DFT results

When tetragonal Ir-Au compound IrAu8 [I4/mmm, No. 139] is calculated with DFT-r2SCAN, the DOS at E_F with SOC is 0.55 per eV per atom.
We ran DFT-r2SCAN on tetragonal U2OsC2 (uranium osmium carbide) [I4/mmm, No. 139] and found that its DOS at E_F with SOC is 0.58 per eV per atom.
We ran DFT-r2SCAN on tetragonal La-Rh-Au compound LaRhAu2 [P4/mmm, No. 123] and found that its DOS at E_F with SOC is 0.23 per eV per atom.
When monoclinic CrRuSb6 (chromium ruthenium antimonide) [C2/m, No. 12] is calculated with r2SCAN+rVV10, the DOS at E_F with SOC is 0.51 per eV per atom.
When LaTaB4 [P6/mmm] is calculated with DFT-r2SCAN, the DOS at E_F with SOC is 0.15 per eV per atom and the cohesive energy with SOC is 6.65 eV atom⁻¹.
We ran DFT-r2SCAN on NiIrGa [Cm] and found that its DOS at E_F with SOC is 0.51 per eV per atom.
We ran DFT-r2SCAN on tetragonal Bi2YO4Te [P4/mmm, No. 123] and found that its DOS at E_F with SOC is 0.13 per eV per atom.
We ran DFT-r2SCAN on tetragonal Mn2Pt9Sb (manganese platinum antimonide) [P4/mmm, No. 123] and found that its DOS at E_F with SOC is 0.67 per eV per atom.
We ran DFT-r2SCAN on rhombohedral Rh-Ir-Pt compound Rh2IrPt [R-3m, No. 166] and found that its DOS at E_F with SOC is 1.25 per eV per atom and its cohesive energy with SOC is 5.55 eV atom⁻¹.
We ran DFT-r2SCAN on hexagonal LaPt3Ge2 (lanthanum platinum germanide) [P6_3/mmc, No. 194] and found that its DOS at E_F with SOC is 0.48 per eV per atom.
When tetragonal Ca2Ir4GaP3 (calcium iridium gallium phosphide) [P-4m2, No. 115] is calculated with DFT-r2SCAN, the DOS at E_F with SOC is 0.28 per eV per atom.
When rhombohedral Rh-Au-Zn compound Rh2Au2Zn3 [R-3m, No. 166] is calculated with DFT-r2SCAN, the DOS at E_F with SOC is 0.24 per eV per atom.
We ran r2SCAN+rVV10 on CaIn2Sb2 [P63/mmc] and found that its DOS at E_F with SOC is 0.04 per eV per atom.
When HfTi4Te8 [C2] is calculated with r2SCAN+rVV10, the DOS at E_F with SOC is 0.48 per eV per atom.
When monoclinic Ag5AuSe4 (silver gold selenide) [C2/m, No. 12] is calculated with DFT-r2SCAN, the DOS at E_F with SOC is 0.19 per eV per atom.
When orthorhombic Ba-Ca-Pt-Ga compound BaCaPt2Ga4 [Amm2, No. 38] is calculated with DFT-r2SCAN, the DOS at E_F with SOC is 0.41 per eV per atom.
We ran DFT-r2SCAN on orthorhombic TaP3 (tantalum phosphide) [Imm2, No. 44] and found that its DOS at E_F with SOC is 0.08 per eV per atom and its cohesive energy with SOC is 4.92 eV atom⁻¹.
When Y4FeSb [C2/c] is calculated with DFT-r2SCAN, the DOS at E_F with SOC is 0.51 per eV per atom.
When tetragonal Ti-Ta-Ir compound Ti2Ta2Ir [I4/mmm, No. 139] is calculated with DFT-r2SCAN, the DOS at E_F with SOC is 0.92 per eV per atom and the cohesive energy with SOC is 6.56 eV atom⁻¹.
When Zn3Ga2Sn [C2/m] is calculated with DFT-r2SCAN, the DOS at E_F with SOC is 0.37 per eV per atom.
We ran DFT-r2SCAN on monoclinic Ca-Pd-Bi compound CaPd2Bi2 [P2_1/m, No. 11] and found that its DOS at E_F with SOC is 0.44 per eV per atom.
When monoclinic BiAlS2 (bismuth aluminum sulfide) [P2/c, No. 13] is calculated with DFT-r2SCAN, the DOS at E_F with SOC is 0.12 per eV per atom.
We ran DFT-r2SCAN on Cu3Au4Al2 [C2/m] and found that its DOS at E_F with SOC is 0.27 per eV per atom.
When rhombohedral Hf-Mn-Fe compound Hf3Mn2Fe7 [R-3m, No. 166] is calculated with DFT-r2SCAN, the DOS at E_F with SOC is 0.67 per eV per atom and the cohesive energy with SOC is 4.83 eV atom⁻¹.
When trigonal Ti3TaAl2N2 (titanium tantalum aluminum nitride) [P3m1, No. 156] is calculated with DFT-r2SCAN, the DOS at E_F with SOC is 0.39 per eV per atom and the cohesive energy with SOC is 5.94 eV atom⁻¹.
We ran DFT-r2SCAN on CoRhZnSn [F-43m] and found that its DOS at E_F with SOC is 0.28 per eV per atom.
We ran DFT-r2SCAN on Pd2Pt3Zn4 [P-3m1] and found that its DOS at E_F with SOC is 0.25 per eV per atom.
We ran DFT-r2SCAN on monoclinic Ta-Nb-In compound TaNb3In [C2/m, No. 12] and found that its DOS at E_F with SOC is 1.00 per eV per atom.
When hexagonal Ba-Au-Zn compound BaAu2Zn3 [P6/mmm, No. 191] is calculated with DFT-r2SCAN, the DOS at E_F with SOC is 0.48 per eV per atom.
When ZrPo [P63/mmc] is calculated with DFT-r2SCAN, the DOS at E_F with SOC is 0.33 per eV per atom.
We ran DFT-r2SCAN on cubic Mg-Ir-Ga compound MgIr2Ga [Fm-3m, No. 225] and found that its DOS at E_F with SOC is 0.28 per eV per atom.
We ran DFT-r2SCAN on Ta3NbSn [C2/c] and found that its DOS at E_F with SOC is 0.76 per eV per atom.